crystal & symmetry & system & theory & remark & result \\
\hline
LuGaGeO5 & Pbam & - & an optimally tuned hybrid (PBE-based, with a spin-orbit correction) & - & computed excess of the least direct gap over the band gap, by the optimally tuned hybrid 0.09 eV \\
Na4SnO4 & P-1 & - & PBE & - & density 3.30 g/cm³; energy above competing phases 23 meV/atom; cohesive energy 3.74 eV/atom \\
cubic BAs & - & under biaxial strain of +3% in the (001) plane & GFN1-xTB (tight binding) & - & mean electron effective mass 0.39 m_e \\
HfTi2Sb & Cmcm & - & r²SCAN & - & volume 19 Å³/atom \\
Rb2TeS2 & Imm2 & - & HSE06 & - & computed least direct gap 1.82 eV \\
K2ThO3 & C2/m & - & HSE06 & - & computed band gap 5.3 eV \\
Li7Sn & Fm-3m & - & PBE & - & computed band gap 0.0 eV \\
SiHClF6 & P1 & - & r²SCAN+D4 & - & density 2.00 g/cm³ \\
trirutile ZnTa2O6 & - & - & r²SCAN+D4 & - & density 8.47 g/cm³ \\
Sr2HfGeO6 & I4/m & - & r²SCAN & - & density 7.05 g/cm³; energy above competing phases 7 meV/atom; cohesive energy 6.17 eV/atom \\
CoCu & R-3m & - & PBE & - & formation energy 0.1 eV/atom \\
VZr2N3 & P-3m1 & - & PBEsol & doubtful & lowest optical phonon at the zone centre (negative if imaginary) 151.4 cm⁻¹ \\